Calculated properties

Crystal	Space group	System	Functional	Result	measured
T2 phase B2SiW5	-	-	a learned potential, at 300 K with vibrations, on a structure that the potential relaxed and DFT didn't	MLIP atomic volume at 300 K with phonon contributions 12.64 Å3/atom	-
GdPt2Si	No. 62	temperature: 1200	PET-OMat, by classical dynamics at 300 K	linear thermal expansion coefficient at 300 K from molecular dynamics with a universal interatomic potential 13.9 10⁻⁶/K	-
fluorite-type H2Ti	-	-	r2SCAN	N(E) within ~0.2 eV of E_F 0.542 states/eV per atom; average electron speed at the Fermi level 2.002 10⁵ m/s	-
BN	Fmm2	-	rev-vdW-DF2	a 2.514 Å; b-axis length 6.575 Å; unit cell dimension c 4.347 Å; ρ_calc 2.295 g cm⁻³; average nearest-neighbor distance 1.450 Å; distance from boron to the closest atom in its first coordination shell 1.450 Å	BN (zincblende, F-43m): density 3.45 g/cm³ (experimental, not X-ray)